tetragonal Mn₅NiSn₂N₂ (I4/mmm); SevenNet-l3i5 (machine-learned potential) (remark: doubtful: the cell and its end members may not have kept one structure); energy of mixing from Mn3SnN and Ni3SnN in the Pm-3m structure: -34.20 meV/atom